Simulation summary

| crystal | symmetry | case | method | remark | result |
|---|---|---|---|---|---|
| hexagonal Pd2Ge | - | dilute Fe dopant | r²SCAN | it replaces Ge | heat of solution ΔH_sol at the solubility limit 0.49 eV; volume difference relative to the pure host -0.1 Å³ per solute atom; impurity moment μ_imp 3.6 μB |
| tetragonal SrMg4Sn2 | P4_2/mnm | dilute P dopant | r²SCAN | it replaces Sn | heat of solution ΔH_sol at the solubility limit 0.94 eV; volume difference relative to the pure host -18.0 Å³ per solute atom |